DFT results

Compound & Space group & Case & experimental value & Method & Remark & Result \\
\hline
Sc2Rh4PbAl & P4/mmm & - & - & rev-vdW-DF2 & - & density of states N(E) averaged over approximately E_F ± 0.2 eV 0.314 states/eV per atom \\
Cs2P2Se6 & Immm, No. 71 & - & - & r2SCAN+rVV10 & - & rms vibrational amplitude of cesium along a single axis at T = 0 K 0.051 Å; rms vibrational amplitude of phosphorus along a single axis at T = 0 K 0.052 Å; rms vibrational amplitude of selenium along a single axis at T = 0 K 0.054 Å \\
AgFe2Ni4Pt & P4/mmm, No. 123 & - & - & MACE-MPA-0 (machine-learned potential) & - & B_0 186 GPa \\
AgAsI6Li2 & R-3, No. 148 & - & - & GGA-PBEsol & - & calculated density 5.228 g/cm³; mean nearest-neighbour (NN) spacing 2.891 Å; a 7.201 Å; cell parameter along the c axis 20.33 Å; Ag-site bond length averaged over the 6 nearest neighbours 2.974 Å \\
Cl3CoCu & Cmc21, No. 36 & - & - & rev-vdW-DF2 & - & enthalpy of formation -0.6 eV/atom \\
H8La2Mg & Immm, No. 71 & - & - & r²SCAN & - & modulus of the magnesium nuclear quadrupole coupling e²Qq/h 10.1 MHz; highest-frequency Mg NQR line 2.99 MHz \\
Zn2Al2N2SO & Pm & - & - & SevenNet-l3i5 (machine-learned potential) & without LO-TO splitting & top zone-centre optical mode 726 cm-1 \\
iron digermanide & P4/mmm, No. 123 & - & - & r²SCAN & - & enthalpy of formation 0.1 eV/atom \\
PtBi on SiGe(110) & - & - & - & r²SCAN & - & interface energy 0.24 J/m² \\
InO8V2Y (1 0 0) surface & I-4m2, No. 119 & 3.5 Å film & - & r²SCAN & - & CBM depth below vacuum 4.8 eV \\
cubic scandium sesquioxide & - & H–Si complex (H_{i}–Si_{Sc}) & - & r²SCAN & - & metastable trap level E_t − E_v (2+/+) 4.04 eV; metastable trap level E_t − E_v (+/0) 1.83 eV; metastable acceptor ionization energy (0/-) 4.69 eV; metastable trap level E_t − E_v (-/2-) 4.61 eV \\
MgCd4S5 & I-4 & - & - & r2SCAN+rVV10 & - & calculated density 4.30 g/cm³; E_compound − E_competing phases 14 meV per atom; cohesive energy per atom 3.21 eV/atom \\
Ra2SrWO6 & C2/m & - & - & rev-vdW-DF2 & doubtful & harmonic average of the effective mass of holes over crystal directions 9.207 m_e \\
CsCl-type thallium monoiodide & Pm-3m, No. 221 & - & TlI (Cmcm): bulk modulus = 17.1 GPa & r2SCAN+rVV10 & - & band gap pressure coefficient -156 meV/GPa; calculated bandgap volume deformation potential α_V 3.64 eV; calculated rate of change of the minimum vertical gap with the natural logarithm of volume 2.09 eV; modulus of hydrostatic compression 23.3 GPa \\
AgBaRhSn2 & I-4m2, No. 119 & - & - & r²SCAN & - & mean Bader effective charge Q_B of Ba 1.31 e; mean Bader effective charge Q_B of Rh -0.79 e; mean Bader effective charge Q_B of Ag -0.43 e; mean Bader effective charge Q_B of Sn -0.05 e \\
CaAg2Te2 & P-3m1 & electrons & - & r2SCAN + SOC & - & thermopower at 600 K for a doping level of 1e+18 cm⁻³ -354 μV K⁻¹; thermopower at 600 K for a doping level of 1e+19 cm⁻³ -172 μV K⁻¹; thermopower at 600 K for a doping level of 1e+20 cm⁻³ -60 μV K⁻¹ \\
Nb4Ta3Ti & P4/mmm, No. 123 & - & - & r²SCAN & - & color coordinate L* 74; CIELAB red-green coordinate a* 5; b* -2; C* (CIELAB color) 5 \\
Ac3Al4Sn2 & C2/m & - & - & r²SCAN & - & N(E_F) including spin-orbit coupling 0.33 per eV per atom \\
Se4SrZr2 & Cmcm, No. 63 & - & - & r2SCAN+rVV10 & - & real dielectric function ε_1(633 nm) 7.1; optical dielectric constant (imaginary part, 633 nm) 6.5 \\
Co4Cu & R-3m & - & - & r²SCAN & - & density of states N(E) averaged over approximately E_F ± 0.2 eV 0.667 states/eV per atom; spin polarisation of the electronic states near the Fermi level -61.10 %; G_H 94.36 GPa; Young's modulus E in the Hill approximation 244.8 GPa; second-order elastic constant C11 378.4 GPa; second-order elastic constant C12 142.3 GPa \\
B1 baria & - & O vacancy & - & HSE & further charges may be stable & trap level E_t − E_v (2+/+) 2.24 eV; trap depth E_c − E_t (2+/+) 1.09 eV \\
Ag2V3 & I4/mmm, No. 139 & - & - & HISS & - & density of states N(E) averaged over approximately E_F ± 0.2 eV 0.502 states/eV per atom \\
Co5Ni3B4 & Amm2 & - & - & GGA-PBEsol & - & magnetic moment per atom 0.3 μB per atom \\
Cs3F6Sb & R3, No. 146 & - & - & r²SCAN & - & enthalpy of formation -2.8 eV/atom \\